Computed values

When an oxygen-on-tellurium antisite in Rb5LiO2Te (space group P4/mmm, tetragonal) is calculated with HSE, the (+1/0) thermodynamic transition level above the valence band edge is 0.46 eV and the (+1/0) thermodynamic transition level below the conduction band edge is 1.49 eV.
When SnPt4S10 (space group C2/m, monoclinic) (pressure: 6 GPa) is calculated with HSE06+D3(BJ), the calculated direct band gap is 1.091 eV.
When TaAlB4 (space group P6/mmm, hexagonal) is calculated with HSE12s, the bulk modulus K is 245 GPa.
We ran r²SCAN on HfZrTi2N4 (space group P2/m, monoclinic) and found that its bare conduction-electron plasma energy Ep is 6.99 eV, its minimum Drude plasma frequency over polarization directions is 6.72 eV, its ħω of the lowest plasmon is 15.21 eV, its plasmonic quality factor −ε1/ε2 at 633 nm is 3.4, its percentage of solar radiation absorbed by an opaque slab is 21 % and its T_vis of a 10 nm film is 65 %.
We ran r²SCAN on FeGa (space group R-3m, rhombohedral) and found that its ρ_calc is 7.85 g cm⁻³, its decomposition energy ΔEd (compound minus competing phases) is 12 meV per atom, its E_coh per atom is 3.86 eV atom⁻¹ and its D(EF) is 0.48 per eV per atom.
When selenium dioxide (SeO2) (space group C2/c, monoclinic) is calculated with HSE06+D3(BJ) (remark: doubtful: it relaxed to a cell whose proportions differ from the given one's by over 8%), the minimum optical phonon frequency ω_min at the Γ point (imaginary modes negative) is 122.9 cm^-1.
We ran GGA-PBEsol on Ag3AlF8 (space group C222, orthorhombic) (uniaxially strained by +2% along [100], zero transverse strain) and found that its calculated band-gap energy is 0.0 eV.
When Mg2AlTaN4 (space group Pmn21, orthorhombic) is calculated with r²SCAN, the bulk modulus K is 151 GPa.
We ran r²SCAN on YPtCu (space group Cmcm, orthorhombic) and found that its spectral reflectance R(λ) at 450 nm is 48 %, its spectral reflectance R(λ) at 550 nm is 48 %, its spectral reflectance R(λ) at 633 nm is 51 % and its spectral reflectance R(λ) at 650 nm is 53 %.
We ran r2SCAN+rVV10 on MgGeAs2(001) with an InAs(100) overlayer and found that its closest atomic contact across the interface is 2.44 Å.
When cryolite-type sodium hexafluorovanadate(III) is calculated with r2SCAN+U, the largest phonon frequency in the Brillouin zone is 605 cm^-1, the ωLO,max at Γ is 605 cm^-1, the mean vibrational frequency is 253 cm^-1, the TD derived from the average phonon frequency is 486 K, the widest phononic band gap is 47 cm^-1 and the zero-point energy is 47.1 meV per atom.
When SrAu2Al (space group Pnma, orthorhombic) is calculated with r²SCAN, the ρλ along the worst axis is 45.8 ×10⁻¹⁶ Ω m².